InB5PSb5 (P3m1)
functional: DFT-r2SCAN
cell volume per atom: 20 Å³ per atom

V3SeCl7 (Cm)
functional: r²SCAN+U+rVV10
E_f: -1.4 eV/atom

MgNi2IrO6 (R3)
functional: r²SCAN+U
Mg-projected ⟨ωph⟩: 316 1/cm
Ni-projected ⟨ωph⟩: 234 1/cm
Ir-projected ⟨ωph⟩: 203 1/cm
O-projected ⟨ωph⟩: 461 1/cm

YAuSe2 (Ima2)
functional: DFT-r2SCAN
principal EFG component Vzz at the Y site: 6.67 ×10²¹ V/m²
quadrupole asymmetry parameter for yttrium: 0.38